First-principles data

r²SCAN gives AgV3O8 [P2_1/m] a total magnetic moment of 0.00 μB/formula unit.

r²SCAN gives Ca2Ta5O9 [P4/mmm] a total magnetic moment of 0.00 μB/formula unit.

r²SCAN gives SrSn2Bi2 [P-3m1] a total magnetic moment of 0.00 μB/formula unit.

GGA-PBEsol gives La2TiFeO6 [P4/mmm] (remark: another spin order may be lower) a total magnetic moment of 1.62 μB/formula unit.

r2SCAN+rVV10 predicts that epsilon-Hf3N2 has a total magnetic moment of 0.00 μB/formula unit.

r2SCAN+rVV10 predicts that Bi2Se3 [Fd-3m] has a total magnetic moment of 0.00 μB/formula unit.

r2SCAN+rVV10 gives Cs2Ca(TeO3)2 [R-3m] a total magnetic moment of 0.00 μB/formula unit.

PBEsol+SOC gives RhCo2Al3 [P4/mmm] a total magnetic moment of 0.22 μB/formula unit.